DFT results

At the MACE-MPA-0+D3(BJ) (machine-learned potential) level, HfZr5Si2O16 (I-4m2) shows a unit cell volume of 518.3 Å³ and a number of formula units Z of 2.